We ran r²SCAN and r²SCAN+rVV10 on 3R-MoSe2 (space group R3m) (remark: signs depend on the cell's orientation) and found that its linear electrooptic coefficient r33 (electronic only) is 1.63 pm/V, its linear electrooptic coefficient r51 (electronic only) is 0.13 pm/V, its linear electrooptic coefficient r22 (electronic only) is -0.03 pm/V and its linear electrooptic coefficient r13 (electronic only) is 0.05 pm/V.
When inverse Heusler Mn2CoSi is calculated with r2SCAN, the magnetization M is 1.94 μB per atom.
We ran r²SCAN+U on MgCr2O2(PO4)2 (space group Fddd) and found that its worst-axis ρ0λ is 107 ×10⁻¹⁶ Ω m² and its spin polarization of the current is 100 %.
We ran r²SCAN+rVV10 on K2CuAs (space group Cmcm) (at T = 300 K) and found that its lattice thermal conductivity κL is 1.4 W/m-K, its isotopically pure lattice thermal conductivity is 1.4 W/m-K, its lattice thermal conductivity including grain-boundary scattering (100 nm grains) is 1.2 W/m-K, its lattice heat diffusivity is 0.95 mm²/s, its CV is 1.48 MJ/(m³ K) and its heat-capacity-weighted anharmonic linewidth (% of frequency) is 4.4.